monoclinic CaLaO6SbSr (Pc, No. 7) by r2SCAN (remark: signs depend on the cell's orientation) => lattice-mediated part of the Pockels coefficient r23 -1.88 pm/V, lattice-mediated part of the Pockels coefficient r42 -1.58 pm/V, lattice-mediated part of the Pockels coefficient r13 1.53 pm/V, lattice-mediated part of the Pockels coefficient r51 1.38 pm/V, lattice-mediated part of the Pockels coefficient r11 1.34 pm/V, lattice-mediated part of the Pockels coefficient r31 -1.00 pm/V
NaLi3(NH2)4 (I-4) by r2SCAN (remark: signs depend on the cell's orientation) => lattice-mediated part of the Pockels coefficient r41 0.71 pm/V, lattice-mediated part of the Pockels coefficient r51 0.55 pm/V, lattice-mediated part of the Pockels coefficient r13 0.34 pm/V, lattice-mediated part of the Pockels coefficient r63 0.02 pm/V
orthorhombic BiInSe3 (Cmc21, No. 36) by r2SCAN and r2SCAN+rVV10 (remark: signs depend on the cell's orientation) => lattice-mediated part of the Pockels coefficient r33 13.0 pm/V, lattice-mediated part of the Pockels coefficient r23 -7.88 pm/V, lattice-mediated part of the Pockels coefficient r13 -5.63 pm/V, lattice-mediated part of the Pockels coefficient r51 -4.81 pm/V, lattice-mediated part of the Pockels coefficient r42 1.39 pm/V
hexagonal Se2W (P-6m2, No. 187) by r2SCAN and r2SCAN+rVV10 (remark: signs depend on the cell's orientation) => lattice-mediated part of the Pockels coefficient r22 -0.04 pm/V
rhombohedral In2Se6Zn3 (R3, No. 146) by r2SCAN and r2SCAN+rVV10 (remark: signs depend on the cell's orientation) => lattice-mediated part of the Pockels coefficient r33 -0.95 pm/V, lattice-mediated part of the Pockels coefficient r13 0.92 pm/V, lattice-mediated part of the Pockels coefficient r51 0.29 pm/V, lattice-mediated part of the Pockels coefficient r11 0.30 pm/V, lattice-mediated part of the Pockels coefficient r41 0.12 pm/V, lattice-mediated part of the Pockels coefficient r22 -0.10 pm/V
trigonal ordered Ga0.5Al0.5N (P3m1, No. 156) by r2SCAN (remark: signs depend on the cell's orientation) => lattice-mediated part of the Pockels coefficient r33 1.31 pm/V, lattice-mediated part of the Pockels coefficient r13 -0.63 pm/V, lattice-mediated part of the Pockels coefficient r51 -0.45 pm/V, lattice-mediated part of the Pockels coefficient r22 -0.03 pm/V
rhombohedral AlMg2O6Sb (R3, No. 146) by r2SCAN (remark: signs depend on the cell's orientation) => lattice-mediated part of the Pockels coefficient r13 -1.20 pm/V, lattice-mediated part of the Pockels coefficient r33 -0.19 pm/V, lattice-mediated part of the Pockels coefficient r22 0.04 pm/V, lattice-mediated part of the Pockels coefficient r11 -0.04 pm/V, lattice-mediated part of the Pockels coefficient r41 0.09 pm/V, lattice-mediated part of the Pockels coefficient r51 0.03 pm/V
hexagonal H9K2Re (P-62m, No. 189) by r2SCAN (remark: signs depend on the cell's orientation) => lattice-mediated part of the Pockels coefficient r11 0.85 pm/V
LaBiAl2O6 (Imm2) by r2SCAN (remark: signs depend on the cell's orientation) => lattice-mediated part of the Pockels coefficient r51 32.9 pm/V, lattice-mediated part of the Pockels coefficient r33 12.4 pm/V, lattice-mediated part of the Pockels coefficient r13 8.53 pm/V, lattice-mediated part of the Pockels coefficient r42 5.01 pm/V, lattice-mediated part of the Pockels coefficient r23 2.13 pm/V